Calculated properties

| formula | symmetry | theory | remark | result |
|---|---|---|---|---|
| La2FeRuSi4 | Amm2 | r2SCAN | metallic, and in good metals electrons carry most of the heat | B/G ratio 1.59; v_l 5.78 km/s; transverse wave speed c_T 3.38 km/s; average elastic wave velocity v_m 3.75 km/s; Debye temperature θ_D 420 K; minimal lattice thermal conductivity (k_min) 0.99 W/mK |
| Ca(100) (Fm-3m)/MgMoN2(10-10) (P6_3/mmc) stack, lattice match 2 | - | r2SCAN+rVV10 | this method failed a lab check: work of separation | work of interfacial separation 1.44 J/m^2 |
| orthorhombic Sr7In3N2 | No. 65 | r2SCAN | - | log-log slope of magnetic moment versus volume 0.08; bulk modulus 37.0 GPa |
| rhombohedral Rb4CaCe3S8 | No. 166 | r2SCAN+rVV10 | - | mean atomic volume 28.7 Å³/atom |